First-principles data

[DFT-PBEsol] Rb2NaRhF6 (space group Fm-3m): lowest Γ-point phonon frequency excluding acoustic modes (imaginary reported as negative) = 67.26 cm⁻¹, average lattice thermal conductivity at 300 K = 1.393 W/(m·K), mean κ_lat of the monoisotopic crystal at T = 300 K = 1.395 W/(m·K)
[DFT-r2SCAN] Nb4Co4Ga2BiSb (space group I-4): lowest Γ-point phonon frequency excluding acoustic modes (imaginary reported as negative) = 95.09 cm⁻¹
[DFT-r2SCAN] NaZnIrH6 (space group F-43m): lowest Γ-point phonon frequency excluding acoustic modes (imaginary reported as negative) = -217.6 cm⁻¹, average high-frequency dielectric constant = 4.999, zero-frequency electronic refractive index (directional average) = 2.236, Δn (ne − no) = 0.000
[DFT-r2SCAN] CsYS2 (space group R-3m): lowest Γ-point phonon frequency excluding acoustic modes (imaginary reported as negative) = 62.47 cm⁻¹, average lattice thermal conductivity at 300 K = 3.826 W/(m·K), lattice thermal conductivity perpendicular to the c axis at 300 K = 4.290 W/(m·K), lattice thermal conductivity in the c direction at 300 K = 2.899 W/(m·K), mean κ_lat of the monoisotopic crystal at T = 300 K = 3.835 W/(m·K)
[DFT-r2SCAN] In3GaAs3Sb (space group Pm), -1.5% uniaxial strain along [001] (remark: doubtful: differences from other cells or methods may come from unequal k-meshes, smearings or other settings): lowest Γ-point phonon frequency excluding acoustic modes (imaginary reported as negative) = 35.85 cm⁻¹
[MACE-MPA-0 (machine-learned potential)] LaSc2NS2 (space group P-3m1): lowest Γ-point phonon frequency excluding acoustic modes (imaginary reported as negative) = 93.19 cm⁻¹
[MACE-MPA-0 (machine-learned potential)] Au3Tl2InO6 (space group C2/m): lowest Γ-point phonon frequency excluding acoustic modes (imaginary reported as negative) = 23.79 cm⁻¹
[DFT-PBEsol] Hf3GeO8 (space group Pmmm): lowest Γ-point phonon frequency excluding acoustic modes (imaginary reported as negative) = 55.12 cm⁻¹, average high-frequency dielectric constant = 4.911, zero-frequency electronic refractive index (directional average) = 2.216